Computed values

Crystal & Space group & Functional & Mean atomic volume [Å³ per atom] \\
\hline
V3FeN & Cmcm & r2SCAN & 11.2 \\